DFT results

Formula	Symmetry	Case	Theory	Remark	Result
Sn3(P2O7)2	No. 14	-	r²SCAN	-	formation energy from the elements -2.1 eV/atom
Zn3In2Se6	No. 156	-	HSE	-	calculated E_gap 0.4 eV
TiGa6	No. 194	-	r²SCAN	-	atomic volume 17 Å^3/atom
Ag2IrF8	No. 12	-	r²SCAN	-	Curie temperature 115 K; T_ord (mean field) 226 K; ΘCW 126 K; energy span of the magnon dispersion 382 meV
AuScSnS3	No. 63	at 300 K	r²SCAN	-	κL ∥ a (within one 100 nm grain) 1.4 W/(m·K); intragranular κ_lat along the b axis (grain size 100 nm) 0.40 W/(m·K); c-axis lattice thermal conductivity of a single 100 nm grain 1.8 W/(m·K)
Y2ZnS4 thiospinel	-	valence-band holes	r2SCAN + SOC	The undoped crystal's own electrons and holes change the coefficient by 10 μV/K or more up to 10¹⁸ per cm³ at 900 K, and the second set's often at heavier doping and lower temperature too. Those values hang on the gap, and on giving electrons and holes the same relaxation time. r2SCAN usually makes a gap too narrow. HSE06 gives these bands a gap of 1.61 eV	Seebeck coefficient at 900 K and a carrier concentration of 1e+18 cm⁻³ 677 μV/K; Seebeck coefficient at 900 K and a carrier concentration of 1e+19 cm⁻³ 535 μV/K; Seebeck coefficient at 900 K and a carrier concentration of 1e+20 cm⁻³ 339 μV/K; Seebeck coefficient at 900 K and a carrier concentration of 1e+21 cm⁻³ 158 μV/K
wurtzite boron arsenide	-	(11-20) slab, top layer BAs, then BAs	r²SCAN	-	outward relaxation of surface B atoms relative to the slab center -0.36 Å; outward relaxation of surface As atoms relative to the slab center 0.09 Å
Sr3Hg2P4	No. 12	-	r²SCAN	-	formation energy from the elements -0.8 eV/atom
strontium copper oxychloride	No. 139	-	HSEsol	-	electronic density of states near the Fermi level (within about 0.4 eV) 0.093 states/eV per atom
LiPb2BiTe4	P2/m	-	r2SCAN+rVV10	-	formation energy from the elements -0.5 eV/atom
MnCr2IrO8	No. 65	-	r2SCAN+U	-	average interband contribution to Im(ε) in the 800–2500 nm range 7.9
Sn_Si at the B-type NiSi2/Si(111) interface	-	1.95×10¹⁴ per cm²	HSE	an idealized interface; the same calculation in r2SCAN failed its lab check	substitutional impurity energy in the bulk of the silicon, referenced to the principal interfacial site 0.31 eV; energy difference ΔE (substitutional site in the 3rd Si atomic plane minus main interfacial site) 0.29 eV; site energy w.r.t. the main interface site (substituting for Si, 1st NiSi2 atomic layer) 0.00 eV; energy at the Si site in bulk NiSi2 relative to the main interface site 0.76 eV
CdPdNpO6	No. 163	-	HSE	-	calculated E_gap 2.8 eV
Ca3Cu4Zn2	C2/m	-	r²SCAN	-	shear modulus of elasticity 21.7 GPa; E 58.0 GPa; Poisson coefficient 0.33; ρ 4.74 g/cm3; incompressibility K 56.8 GPa; universal elastic anisotropy index 0.98
L10 VPt	-	-	r²SCAN	-	density of states at the Fermi level 0.64 per eV per atom
Y2In2SeS3	No. 156	-	r2SCAN+rVV10	-	vibrational Helmholtz free energy at 50 K 25 meV/atom; vibrational Helmholtz free energy at 100 K 18 meV/atom; vibrational Helmholtz free energy at 200 K -7 meV/atom; vibrational Helmholtz free energy at 298 K -44 meV/atom; vibrational Helmholtz free energy at 600 K -200 meV/atom; vibrational Helmholtz free energy at 1000 K -467 meV/atom